Formula & Space group & Theory & Magnetic moment per atom [Bohr magnetons per atom] \\
\hline
AcV3(BO3)4 & R3 & r2SCAN+U & 0.30 \\
Rb$_{2}$Cu$_{3}$PdF$_{12}$ & R$\bar{3}$m & r2SCAN+U & 0.00 \\
K$_{3}$Ba$_{2}$UO$_{6}$ & C2/m & r2SCAN+U & 0.08 \\
AgCu$_{4}$(PO$_{4}$)$_{3}$ & C2/c & r2SCAN+U & 0.00 \\
Sr3LaMn2Ti2O12 & P1 & r2SCAN+U & 0.00 \\
C$_{3}$H$_{8}$CuN$_{2}$O$_{4}$ & P2$_{1}$/c & r2SCAN+rVV10 & 0.00 \\
La$_{2}$CoTiS$_{5}$ & Cmc2$_{1}$ & r2SCAN+rVV10 & 0.00 \\
Ti3CrSn8 & C2 & r2SCAN meta-GGA & 0.00 \\